r2SCAN+rVV10 shifted to the HSE06 gap run on Li₂ScBr₅ [#8] finished: b-axis refractive index at 589 nm = 1.73, refractive index (589 nm, nearly ⊥ ab plane) = 1.75, refractive index at 589 nm in a direction 6° from the a axis = 1.78
r2SCAN+rVV10+SOC run on HfTa3P4 [Pm-3m] finished: E_f = -0.68 eV/atom
r2SCAN+rVV10 run on NbTeI₃ [#13] finished: ΔE(VB1–VB2) = 0.07 eV
DFT-PBEsol run on YAuSe₂ [#166] finished: min. optical phonon freq. at Γ (imag. as negative) = 50.49 cm⁻¹, ε∞ (isotropic average) = 7.026, long-wavelength index of refraction (isotropic average) = 2.651, Δn (ne − no) = 0.498